Computed values

- monoclinic SnMn5Cl12 (C2/m, no. 12): r2SCAN+U+rVV10 occupied Cl 3p band centre relative to the VBM -3.07 eV
- monoclinic Sn2MgTe4 (C2/m, no. 12): r2SCAN+rVV10 occupied Te 5p band centre relative to the VBM -2.71 eV
- triclinic ZnRb2P2Se6 (P-1, no. 2): r2SCAN+rVV10 occupied Se 4p band centre relative to the VBM -2.02 eV
- rhombohedral InCdSbSe (R3m, no. 160): r2SCAN+rVV10 occupied Sb 5s band centre relative to the VBM -9.15 eV, Sb 5p electron count per atom (filled states) 3.8, occupied Sb 5p band centre relative to the VBM -2.24 eV, Se 4p electron count per atom (filled states) 5.0, occupied Se 4p band centre relative to the VBM -3.10 eV
- tetragonal Ga2SbTe4 (P4/nnc, no. 126): r2SCAN+rVV10 occupied Sb 5p band centre relative to the VBM -3.05 eV, Te 5s electron count per atom (filled states) 1.8, occupied Te 5s band centre relative to the VBM -10.87 eV, Te 5p electron count per atom (filled states) 4.2, occupied Te 5p band centre relative to the VBM -2.48 eV
- KLiCeBr5 (C2/c): r2SCAN+U occupied Br 4p band centre relative to the VBM -2.17 eV
- monoclinic In2MnBr6Cl2 (C2/m, no. 12): r2SCAN+U+rVV10 occupied Br 4p band centre relative to the VBM -1.58 eV, Cl 3p electron count per atom (filled states) 5.5, occupied Cl 3p band centre relative to the VBM -2.39 eV
- monoclinic CdAg2TlCl8 (P2/m, no. 10): r2SCAN+rVV10 occupied Cd 4d band centre relative to the VBM -7.42 eV, Cl 3p electron count per atom (filled states) 5.5, occupied Cl 3p band centre relative to the VBM -2.47 eV